Simulation summary

Within r²SCAN, K₂CuF₄ (Cmce) is found to have a nearest neighbours (Cu–F) of 1.90 Å and a nearest neighbours (K–F) of 2.61 Å.
A Li interstitial in CsOH·2H₂O (Pca2₁) was studied in r²SCAN with HSE06 band edges (remark: further charges may be stable), where its zero phonon line (hole capture at charge 0) equals 4.82 eV, its relaxation energy (hole capture at charge 0) equals 3.65 eV, its mean phonon energy (hole capture at charge 0) equals 174 meV and its classical barrier to nonradiative capture (hole capture at charge 0) equals 0.09 eV.
La₃Pd₄Zn₄ (C2/m) was studied in r²SCAN, where its reflectance (450 nm) equals 46 %, its reflectance (550 nm) equals 52 %, its reflectance (633 nm) equals 64 % and its reflectance (650 nm) equals 65 %.
Within r²SCAN+rVV10, LiB₂N₂H₁₁ (P2₁/c) is found to have a gap slope with pressure of 200 meV/GPa, a calculated gap slope with log volume of -2.92 eV, a calculated least direct gap slope with log volume of -2.31 eV and a hydrostatic bulk modulus of 14.6 GPa.